Formula	Space group	Functional	Result
FrKF<sub>2</sub>	R-3m	r2SCAN+D3(BJ)	cell volume V (hexagonal axes, 12 atoms) 279.9 Å³
Ba<sub>4</sub>OCl<sub>6</sub> (barium oxychloride)	P6<sub>3</sub>mc	HSE06 hybrid DFT	cell volume V 664.4 Å³; number of formula units Z 2